| formula | space group | theory | ΔE_f [eV atom⁻¹] |
|---|---|---|---|
| cubic RhAl₃ | Pm-3m | PET-MAD-S 1.6 (machine-learned potential) | -0.54 |